Calculated properties

| Formula | Symmetry | Case | Functional | Result |
|---|---|---|---|---|
| Sr3Au6Zn3AlGa2 | F222, no. 22 | -1.5% equibiaxial strain in (010), other strain components zero | r²SCAN | mean distance to the nearest neighbour 2.725 Å; shortest distance from Zn to its first shell of neighbours 2.582 Å; longest distance from Zn to its first shell of neighbours 2.592 Å |
| HfZrTaS6 | P312 | sheet, 2 layers | r2SCAN+D3(BJ) | mean distance to the nearest neighbour 2.489 Å; height between the outermost atoms 8.844 Å; mean spacing of the layers 5.892 Å |
| InAl3P3Sb | Pmm2, no. 25 | constrained to the InAl3P3As lattice | r²SCAN | mean distance to the nearest neighbour 2.394 Å; mean distance from the Sb site to its 4 nearest neighbours 2.560 Å |
| Cs2SnCl2I2 | I4/mmm, no. 139 | +1.6% equibiaxial strain in (100), other strain components zero | HSE | mean distance to the nearest neighbour 3.216 Å; shortest distance from Sn to its first shell of neighbours 2.819 Å; longest distance from Sn to its first shell of neighbours 2.864 Å |
| Al6PAs2Sb3 | P1, no. 1 | constrained to the Ga6PAs2Sb3 lattice | r²SCAN | mean distance to the nearest neighbour 2.480 Å; mean distance from the Al site to its 4 nearest neighbours 2.545 Å |
| cadmium metasilicate | P21/c, no. 14 | under uniaxial strain of +2% in the [010] direction, other dimensions fixed | GGA-PBEsol | mean distance to the nearest neighbour 1.750 Å; shortest distance from O to its first shell of neighbours 1.607 Å; longest distance from O to its first shell of neighbours 1.678 Å |
| RhNbO4 (110) | I41md, no. 109 | film thickness 11.9 Å | r²SCAN | mean distance to the nearest neighbour 1.925 Å; distance between the film's outermost nuclei 11.50 Å; shortest distance between two atoms 1.832 Å |
| Cd5ZnSe6 (10-10) | P31m, no. 157 | film thickness 12.8 Å | r²SCAN | mean distance to the nearest neighbour 2.551 Å; distance between the film's outermost nuclei 11.25 Å; shortest distance between two atoms 2.425 Å |